DFT results

Nd2CuS2O14Te2 (P-1); r²SCAN; phonon entropy at 50 K: 40 J/(mol K); phonon entropy at 100 K: 128 J/(mol K); phonon entropy at 200 K: 296 J/(mol K); phonon entropy at 298 K: 430 J/(mol K); phonon entropy at 600 K: 727 J/(mol K); phonon entropy at 1000 K: 974 J/(mol K)
intermetallic Zr3RhGa3 (Cmcm); r²SCAN; E above hull: 70 meV per atom; cohesive energy of the solid: 5.16 eV/atom; DOS(E_F): 0.77 per eV per atom; band-structure Sommerfeld coefficient γ_band: 12.67 mJ/(mol K²); volumetric mass density: 7.66 g/cc
MoVS4 (molybdenum vanadium sulfide) (P-6m2); PBEsol+DMFT; electronic heat capacity coefficient: 12.444 mJ/(mol K²)
YInS2 (yttrium indium sulfide) (R-3m); GGA-PBEsol; Cp (300 K): 97.92 J/(mol K); S(298.15 K): 152.48 J/(mol K); long-wavelength index of refraction (isotropic average): 2.982
intermetallic Sr5In5Sn (P-6m2); r²SCAN; E above hull: 87 meV per atom; cohesive energy of the solid: 2.76 eV/atom; DOS(E_F): 0.44 per eV per atom; band-structure Sommerfeld coefficient γ_band: 11.3 mJ/(mol K²); volumetric mass density: 5.21 g/cc; formation enthalpy with spin-orbit coupling: -0.563 eV/atom
intermetallic La7Co2Bi3 (Cmmm); r²SCAN+rVV10; E above hull: 77 meV per atom; cohesive energy of the solid: 4.57 eV/atom; DOS(E_F): 0.63 per eV per atom; band-structure Sommerfeld coefficient γ_band: 17.8 mJ/(mol K²); volumetric mass density: 7.93 g/cc; formation enthalpy with spin-orbit coupling: -0.617 eV/atom
intermetallic Ba2NiPd3Sn4 (P-4m2); r²SCAN; E above hull: 32 meV per atom; cohesive energy of the solid: 4.05 eV/atom; DOS(E_F): 0.58 per eV per atom; band-structure Sommerfeld coefficient γ_band: 13.7 mJ/(mol K²); volumetric mass density: 7.78 g/cc; formation enthalpy with spin-orbit coupling: -0.643 eV/atom
intermetallic ScNbMnFe (P42/mmc), +4.5% (001) biaxial strain, out-of-plane dimension fixed; PBEsol+DMFT; electronic heat capacity coefficient: 24.220 mJ/(mol K²)
Ti3FeN (titanium iron nitride) (Cmcm), (110) surface plane, thickness t = 5.7 Å; PBEsol+DMFT; electronic heat capacity coefficient: 15.230 mJ/(mol K²)
ScInTe3 (Cmc21); self-consistent phonons (a learned potential corrected by r²SCAN+rVV10, on DFT's structure as the potential relaxed it when warm); anharmonicity measure σ^A at 300 K without zero-point motion (SCPH, r2SCAN-corrected potential): 0.23; lowest static phonon frequency among unit-cell-doubling modes at 300 K from SCPH using an r²SCAN-corrected interatomic potential: -2 cm^-1; static frequency of the lowest-lying zone-centre optic mode at 300 K by SCPH with an interatomic potential corrected to the r2SCAN level: 32 cm^-1; minimum static SCPH frequency in the supercell at 300 K with a machine-learned potential corrected to r2SCAN: -2 cm^-1; SCPH vibrational entropy S_vib at 300 K (r2SCAN-corrected potential): 218.5 J/(mol K); vibrational free energy at 300 K from SCPH with an r2SCAN-corrected potential: -56.1 meV per atom
Fe2RuAl3 (P4/mmm); PBEsol+DMFT; electronic heat capacity coefficient: 43.428 mJ/(mol K²)
intermetallic Hf8Al (I4/mmm); r²SCAN; E above hull: 49 meV per atom; cohesive energy of the solid: 6.12 eV/atom; DOS(E_F): 0.83 per eV per atom; band-structure Sommerfeld coefficient γ_band: 17.64 mJ/(mol K²); volumetric mass density: 12.48 g/cc; formation enthalpy with spin-orbit coupling: -0.067 eV/atom
non-crystalline 62.6ZnO·9.9Al2O3·19.8SiO2·7.7SnO2; r²SCAN+rVV10 (remark: a learned potential made the glass); phonon entropy at 300 K: 2.31 k_B per atom; zero-point energy: 75.4 meV per atom
intermetallic Ti2Cu3Al (Cmmm), (010) surface plane, thickness t = 6.3 Å; PBEsol+DMFT; electronic heat capacity coefficient: 19.692 mJ/(mol K²)
intermetallic NiCu2 (P-3m1), (10-11) surface plane, thickness t = 10.2 Å; PBEsol+DMFT; electronic heat capacity coefficient: 9.534 mJ/(mol K²)
intermetallic Ca8Mg2Ir (C2/m); r²SCAN; E above hull: 62 meV per atom; cohesive energy of the solid: 2.58 eV/atom; DOS(E_F): 0.89 per eV per atom; band-structure Sommerfeld coefficient γ_band: 23.1 mJ/(mol K²); volumetric mass density: 2.52 g/cc; formation enthalpy with spin-orbit coupling: -0.095 eV/atom
Nd3Co3Ga (Cmcm); r²SCAN; E above hull: 62 meV per atom; DOS(E_F): 0.69 per eV per atom; band-structure Sommerfeld coefficient γ_band: 11.41 mJ/(mol K²); volumetric mass density: 7.72 g/cc; μ_net without 4f moments: 0.00 μB per formula unit
HgCuAgSiS4 (I-4); r²SCAN; heat capacity at constant volume (50 K): 64.8 J/(mol K); heat capacity at constant volume (100 K): 110.4 J/(mol K); heat capacity at constant volume (200 K): 160.0 J/(mol K); heat capacity at constant volume (298 K): 178.4 J/(mol K); heat capacity at constant volume (600 K): 193.6 J/(mol K); heat capacity at constant volume (1000 K): 197.6 J/(mol K)
intermetallic Sc4Ga3Sn (Pmm2); r²SCAN; E above hull: 27 meV per atom; cohesive energy of the solid: 4.16 eV/atom; DOS(E_F): 0.79 per eV per atom; band-structure Sommerfeld coefficient γ_band: 14.80 mJ/(mol K²); volumetric mass density: 5.04 g/cc; formation enthalpy with spin-orbit coupling: -0.671 eV/atom
Zn2Ba2ClF7 (P21/m); r²SCAN; heat capacity at constant volume (50 K): 73 J/(mol K); heat capacity at constant volume (100 K): 162 J/(mol K); heat capacity at constant volume (200 K): 244 J/(mol K); heat capacity at constant volume (298 K): 270 J/(mol K); heat capacity at constant volume (600 K): 292 J/(mol K); heat capacity at constant volume (1000 K): 296 J/(mol K)
Au10In3 with Bi substituted for 3 of the 6 In atoms; r²SCAN (remark: it fails the test of stability); ΔV/V on formation from the elements: -4.88 %; enthalpy of formation: -0.0434 eV/atom; E_hull (compound itself excluded from the hull): 0.023 eV/atom
intermetallic Sr4IrAu (P4/mmm); r²SCAN; E above hull: 40 meV per atom; cohesive energy of the solid: 3.34 eV/atom; DOS(E_F): 0.14 per eV per atom; band-structure Sommerfeld coefficient γ_band: 2.04 mJ/(mol K²); volumetric mass density: 6.05 g/cc; formation enthalpy with spin-orbit coupling: -0.375 eV/atom
Ba4Ir3O10 (barium iridium oxide) (Cmce); r²SCAN; heat capacity at constant volume (50 K): 95 J/(mol K); heat capacity at constant volume (100 K): 189 J/(mol K); heat capacity at constant volume (200 K): 296 J/(mol K); heat capacity at constant volume (298 K): 350 J/(mol K); heat capacity at constant volume (600 K): 401 J/(mol K); heat capacity at constant volume (1000 K): 415 J/(mol K)
ErFe2B2 (erbium iron boride) (I4/mmm), (100) surface plane, thickness t = 7.1 Å; PBEsol+DMFT; electronic heat capacity coefficient: 40.140 mJ/(mol K²)